Compound, Symmetry, Theory, G [GPa], Young modulus [GPa], Lateral contraction ratio ν, Calculated density [g/cm^3], Modulus of hydrostatic compression [GPa], Universal elastic anisotropy index
Au₃Nd₃Sb₄, I-43d, r2SCAN+rVV10, 45.1, 115, 0.28, 9.95, 87.0, 0.01